Task: estimate the MS1 result for MnZnO2 (P-4m2).
Answer: conventional cell volume 51.00 Å³ and number of formula units Z 1

Q: What does r2SCAN meta-GGA give for orthorhombic SrV2O6 (Pnma, orthorhombic)?
A: The conventional cell volume (Z = 4) is 449.3 Å³.

Task: estimate the SevenNet-l3i5 (machine-learned potential) result for SnGe4Si (Imm2).
Answer: conventional cell volume 297.6 Å³ and number of atoms in the cell 12

Q: What does r2SCAN meta-GGA give for A15 Nb3In?
A: The conventional cell volume (8 atoms) is 149.4 Å³.

Q: What does vdW-DF-cx give for 1T-HfS2 (P-3m1, trigonal)?
A: The conventional cell volume is 65.25 Å³ and the number of formula units Z is 1.

Q: What does SevenNet-l3i5 (machine-learned potential) give for tetragonal LiGaO2 (I4_1/amd, tetragonal)?
A: The conventional cell volume is 145.7 Å³ and the number of atoms in the cell is 16.

Task: estimate the r2SCAN+rVV10 result for defect chalcopyrite CdGa2Te4 (I-4, tetragonal).
Answer: conventional cell volume (Z = 2) 447.4 Å³ and volume per atom 31.96 Å³

Q: What does r2SCAN+D4 give for monoclinic C2N4Se2 (C2/m, monoclinic)?
A: The conventional cell volume is 254.7 Å³, the number of formula units Z is 2 and the volume per atom is 15.92 Å³.

Task: estimate the rev-vdW-DF2 result for hexagonal BaMnO3 (P6_3mc, hexagonal).
Answer: conventional cell volume 133.7 Å³, number of atoms in the cell 10 and volume per atom 13.37 Å³

Q: What does r2SCANh give for spinel CdGa2O4?
A: The conventional cell volume (Z = 8) is 632.8 Å³.

Task: estimate the DFT (PBEsol) result for tetragonal Mn2PtPd5 (P4/mmm, tetragonal).
Answer: conventional cell volume (Z = 1) 114.4 Å³

Q: What does r2SCAN meta-GGA give for monoclinic In2AlBSb4 (Cm, monoclinic)?
A: The conventional cell volume (Z = 2) is 466.2 Å³ and the volume per atom is 29.14 Å³.

Q: What does r2SCAN meta-GGA give for Sn2SeTe (Pmc21)?
A: The conventional cell volume (8 atoms) is 250.4 Å³.

Q: What does DFT (PBEsol) give for LiBa2CuO4 (P4/mmm)?
A: The conventional cell volume is 118.8 Å³, the number of atoms in the cell is 8 and the volume per atom is 14.85 Å³.

Q: What does DFT (PBE) give for hexagonal MoRuP (P-62m, hexagonal)?
A: The conventional cell volume (Z = 3) is 123.4 Å³ and the volume per atom is 13.71 Å³.

Task: estimate the DFT (PBEsol) result for monoclinic WGeSi (Cm, monoclinic).
Answer: conventional cell volume (Z = 6) 255.0 Å³